DFT results

DFT-r2SCAN gives Sr2MnNpS6 in No. 14 a distance to the convex hull of 58 meV atom⁻¹, an energy of cohesion of 4.63 eV per atom, a total DOS at the Fermi energy of 0.05 per eV per atom, a γ_bare of 1.1 mJ/(mol K²), a ρ of 4.70 g/cm^3 and an E_form (SOC) of -1.747 eV per atom.

DFT-r2SCAN predicts that Sr6TiIr2O12 in No. 12 has a distance to the convex hull of 0.0 meV atom⁻¹, an energy of cohesion of 5.62 eV per atom, a total DOS at the Fermi energy of 0.12 per eV per atom, a γ_bare of 5.9 mJ/(mol K²), a ρ of 6.62 g/cm^3 and an E_form (SOC) of -2.599 eV per atom.